Q: What does r²SCAN give for BaAl2NbO6 (I-42m)?
A: The calculated density is 5.974 g/cm³, the mean nearest-neighbour distance is 2.017 Å, the a-axis length is 5.246 Å, the c is 7.681 Å and the mean distance d$_{avg}$ of the 4 nearest atoms from the Nb site is 2.092 Å.

Task: estimate the r²SCAN result for Y$_8$Sc$_{23}$TiO$_{48}$ (P2).
Answer: calculated density 4.22 g/cm³, energy relative to the most stable decomposition products 39 meV per atom and cohesive energy E$_c$ 7.14 eV/atom

Task: estimate the r²SCAN result for Hf2ZnSi4 (Cmcm).
Answer: calculated density 7.98 g/cm³, cohesive energy E$_c$ 5.14 eV/atom and density of states at the Fermi level 0.194 per eV per atom

Q: What does r²SCAN give for TaNbO4 (I41)?
A: The calculated density is 7.95 g/cm³, the energy relative to the most stable decomposition products is 37 meV per atom and the cohesive energy E$_c$ is 7.14 eV/atom.